When MgRuSn₂O₆ in No. 12 is calculated with PBEsol, the ΔEf is -1.50 eV per atom.
When Cu₃Mn₃O₈ in No. 96 is calculated with r2SCAN+U, the ΔEf is -1.45 eV per atom.
When EuFe2Br8 in C2/m is calculated with r2SCAN+U+rVV10, the ΔEf is -1.08 eV per atom.
We ran r2SCAN on Ba₂ScPd₃As₄ in No. 115 and found that its ΔEf is -1.02 eV per atom.
When Ga₂AlPAs₂ in No. 119 is calculated with LDA, the ΔEf is -0.38 eV per atom.
When TlNpVBr6 in P-31c is calculated with r2SCAN+U+rVV10, the ΔEf is -1.42 eV per atom.
When InAlTe₂ in No. 9 is calculated with LDA (remark: doubtful: it includes the strain energy of another functional's geometry), the ΔEf is -0.32 eV per atom.
When Ta₄N₅ in No. 87 is calculated with r2SCAN, the ΔEf is -1.27 eV per atom.
When YNi₄Zn₂ in No. 139 is calculated with r2SCAN, the ΔEf is -0.26 eV per atom.
We ran r2SCAN+U on CaCoF₅ in No. 15 and found that its ΔEf is -3.06 eV per atom.
When Ni2CuTe6 in C2/m is calculated with LDA (remark: doubtful: it includes the strain energy of another functional's geometry), the ΔEf is -0.11 eV per atom.
We ran HSE06 on hP12-WB2 in P63/mmc and found that its ΔEf is -0.34 eV per atom.
When BaSrMg₂Si₂ in No. 99 is calculated with r2SCAN, the ΔEf is -0.47 eV per atom.
When V₂SnSb in No. 47 (1 + 1 superlattice) is calculated with LDA (remark: doubtful: it includes the strain energy of another functional's geometry), the ΔEf is -0.13 eV per atom.
We ran r2SCAN on a statistically disordered mixed crystal of Y₀.₂Sc₁.₈Si₂O₇ in No. 12 (remark: The cell didn't keep the structure that is given, since the atoms of one kind of site moved 0.09 Å together, so its values are those of a distorted form) and found that its ΔEf is -3.44 eV per atom.
We ran r2SCAN on LaZn₂NbN₄ in No. 121 and found that its ΔEf is -0.89 eV per atom.
We ran revPBE on chalcopyrite ZnSnP₂ and found that its ΔEf is -0.21 eV per atom. In the lab, it shows a formation enthalpy of -86.6 kJ/mol.
We ran r2SCAN+rVV10 on Ti₂MnNiGe₂ in No. 11 and found that its ΔEf is -0.63 eV per atom.
When CuIn₂WO₄ in No. 1 is calculated with r2SCAN, the ΔEf is -1.48 eV per atom.
We ran r2SCAN+rVV10 on C₁₄H₁₀Br₂N₂ in No. 14 and found that its ΔEf is 0.08 eV per atom.
When Na₆OTe₂ in No. 164 is calculated with r2SCAN, the ΔEf is -1.20 eV per atom.
We ran r2SCAN on BaAg₂F₆ in No. 162 and found that its ΔEf is -2.18 eV per atom.
When Y₂BeO₄ in No. 62 is calculated with r2SCAN, the ΔEf is -3.59 eV per atom.
When SrCrCoPdP3 in Pnma is calculated with r2SCAN, the ΔEf is -0.70 eV per atom.